Computed values

[r²SCAN+rVV10] C₂H₁₄N₂O₁₆P₄Sc₂ (#13): energy above hull = 28 meV/atom, cohesive energy = 4.88 eV/atom, density = 2.44 g/cm³